| formula | symmetry | method | result |
|---|---|---|---|
| sodium scandium tantalum oxide (NaScTa2O6) | Fm-3m | PBEsol | volume of the conventional unit cell 494.0 Å³; number of formula units Z 4; volume per atom 12.35 Å³ |
| Dy11Mn12C18 | I-43m | r2SCAN | volume of the conventional unit cell (Z = 2) 1062 Å³; volume per atom 12.95 Å³ |
| hafnium tantalum niobium telluride (Hf2TaNbTe8) | C2/m | r²SCAN+D3(BJ) | volume of the conventional unit cell (24 atoms) 682.3 Å³ |
| barium chromium nitride (Ba3CrN3) | Cmcm | r2SCAN | volume of the conventional unit cell (28 atoms) 588.0 Å³ |
| CoGaAl2 | Cmcm | PET-OMat-S (machine-learned potential) | volume of the conventional unit cell 229.8 Å³; number of formula units Z 4; volume per atom 14.36 Å³ |
| YSbO4 | Cmmm | r2SCAN | volume of the conventional unit cell (Z = 2) 159.6 Å³ |
| strontium copper nitride (Sr8CuN4) | R-3m | r2SCAN | volume of the conventional unit cell (hexagonal axes, Z = 3) 1106 Å³; volume per atom 28.35 Å³ |
| NbBC | Cmcm | r2SCAN | volume of the conventional unit cell (12 atoms) 113.6 Å³ |
| Zr4PSBr4 | Pm | vdW-DF3-opt2 | volume of the conventional unit cell (Z = 1) 229.0 Å³; volume per atom 22.90 Å³ |
| TlPb2 | P6/mmm | vdW-DF-cx | volume of the conventional unit cell 92.52 Å³; number of atoms in the cell 3; volume per atom 30.84 Å³ |
| Ba-Mn-Pd compound Ba2MnPd2 | P-3m1 | r²SCAN+rVV10 | volume of the conventional unit cell (Z = 1) 162.3 Å³ |
| ZrSi7C8 | P3m1 | LDA | volume of the conventional unit cell (Z = 1) 173.6 Å³ |
| Heusler Mn2VAl | Fm-3m | r2SCAN | volume of the conventional unit cell (16 atoms) 223.0 Å³ |
| zirconium vanadium selenide (Zr2VSe4) | C2/m | r2SCAN | volume of the conventional unit cell (14 atoms) 304.1 Å³ |
| Mo-Ir compound MoIr3 | Cmcm | SevenNet-l3i5 (machine-learned potential) | volume of the conventional unit cell 235.8 Å³; number of formula units Z 4; volume per atom 14.73 Å³ |
| tin arsenide (Sn3As4) | P-43m | r2SCAN | volume of the conventional unit cell (7 atoms) 196.9 Å³ |